Compound & Space group & Functional & Remark & Result \\
\hline
triclinic C$_{6}$H$_{15}$BaO$_{13}$P$_{3}$ & P$\bar{1}$, No. 2 & r2SCAN+rVV10 & - & gap slope with pressure -87.3 meV/GPa; calculated gap slope with log volume 2.34 eV; calculated least direct gap slope with log volume 2.36 eV; hydrostatic bulk modulus 26.8 GPa \\
trigonal Rb$_{3}$Cu$_{2}$NiF$_{9}$ & P$\bar{3}$m1, No. 164 & HSE06 & - & calculated band gap 3.1 eV \\
monoclinic Pb$_{2}$CdO$_{2}$Cl$_{2}$ & C2/m, No. 12 & r2SCAN+rVV10 & - & shear modulus 15.9 GPa; Young's modulus 41.7 GPa; Poisson ratio 0.31; density 6.99 g/cm³; hydrostatic bulk modulus 32.5 GPa; universal anisotropy index 1.5 \\
Rh4IrGa5 & P4/mmm & r²SCAN & metallic, and in good metals electrons carry most of the heat & bulk over shear modulus 2.88; longitudinal sound speed 5.22 km/s; transverse sound speed 2.54 km/s; mean sound speed 2.86 km/s; Debye temperature 356 K; minimum lattice thermal conductivity 1.0 W/(m K) \\